Calculated properties

CuAs3 (Pmmn) was studied in r²SCAN, where its unit cell volume (Z = 2) equals 172.9 Å³ and its volume per atom equals 21.61 Å³.
Within MACE-MPA-0 (machine-learned potential), NbPt2Al3 (Pmc21) (remark: doubtful: it relaxed to a cell whose proportions differ from the given one's by over 8%) is found to have a cell volume V of 185.9 Å³, a number of atoms in the cell of 12 and a volume per atom of 15.49 Å³.
La2CoNiCu2Si4 (P4mm) was studied in LDA, where its volume of the conventional unit cell (10 atoms) equals 157.1 Å³.
face-centered cubic Ir was studied in r²SCAN, where its unit cell volume (4 atoms) equals 57.17 Å³.
Mo2Ir (I4/mmm) was studied in GGA-PBEsol, where its cell volume V (6 atoms) equals 89.73 Å³ and its volume per atom equals 14.96 Å³.
Within r²SCAN, AcGaGeO5 (Pbam) is found to have a cell volume V of 401.6 Å³ and a number of atoms in the cell of 32.
Within LDA, PtNi2Si4 (R-3m) is found to have a unit cell volume (hexagonal axes) of 278.9 Å³ and a number of atoms in the cell of 21.
Within GGA-PBEsol, K2ZrO3 (Pnma) is found to have a volume of the conventional unit cell of 422.3 Å³ and a number of atoms in the cell of 24.
KBiO2 (R-3m) was studied in GGA-PBE, where its cell volume (hexagonal axes) equals 215.0 Å³, its number of formula units Z equals 3 and its volume per atom equals 17.91 Å³.
Within HSE06, Ag2GaBSe4 (I-4) is found to have a unit cell volume (16 atoms) of 353.0 Å³.
Within r²SCAN, halite (NaCl) is found to have a unit-cell volume (8 atoms) of 176.2 Å³.
Within vdW-DF3-opt1, LaY2In3 (P4/mmm) is found to have a unit cell volume of 161.3 Å³, a number of atoms in the cell of 6 and a volume per atom of 26.88 Å³.